We ran r²SCAN on Sr2Ir3Al9 [C2/c] and found that its Ir 5d orbital occupancy per atom is 8.2, its occupied Ir 5d band center relative to the Fermi level is -3.01 eV, its Al 3p orbital occupancy per atom is 2.2 and its occupied Al 3p band center relative to the Fermi level is -3.28 eV.
When Ba2AgRuO6 [Pmmn] is calculated with r²SCAN, the O 2p orbital occupancy per atom is 5.0 and the occupied O 2p band center relative to the Fermi level is -2.89 eV.
When BaBiIO6 [P312] is calculated with r²SCAN, the Ba 5p orbital occupancy per atom is 5.9, the VBM-referenced center of mass of the occupied Ba 5p partial DOS is -10.96 eV, the Bi 6s orbital occupancy per atom is 1.9, the VBM-referenced center of mass of the occupied Bi 6s partial DOS is -7.89 eV, the Bi 6p orbital occupancy per atom is 1.3 and the VBM-referenced center of mass of the occupied Bi 6p partial DOS is -3.90 eV.
When C22H30N4O2 [P-1] is calculated with r2SCAN+rVV10, the C 2p orbital occupancy per atom is 2.8, the VBM-referenced center of mass of the occupied C 2p partial DOS is -5.79 eV, the H 1s orbital occupancy per atom is 0.6, the VBM-referenced center of mass of the occupied H 1s partial DOS is -6.06 eV, the O 2p orbital occupancy per atom is 4.6 and the VBM-referenced center of mass of the occupied O 2p partial DOS is -5.62 eV.